Simulation summary

Compound; Symmetry; Functional; Result
orthorhombic CsLuCdS3; Cmcm, no. 63; MACE-MPA-0 (machine-learned potential); volume per atom 29 A^3/atom
hexagonal Ta2V3Ir; P63/mmc, no. 194; r2SCAN meta-GGA; "optical absorption per unit volume of a small spherical particle in water between 400 and 700 nm 10 μm²/μm³; optical absorption per unit volume of a small spherical particle in water between 700 and 1350 nm 3.5 μm²/μm³"
cubic Ba4Ir6O19; I23, no. 197; r2SCAN meta-GGA; "maximum local magnetic moment 0.43 Bohr magnetons; saturation magnetic polarisation Js 0.00 T; abs((N_↑ − N_↓)/(N_↑ + N_↓)) at EF 0.00 %; FM stabilisation energy against the most favourable competing order -8 meV per magnetic atom"
2D heterostructure phosphorene/MgPSe3; -; HSE06 with r²SCAN's spin-orbit shift; "computed band gap Eg of MgPSe3 3.039 eV; computed band gap Eg of phosphorene 1.554 eV"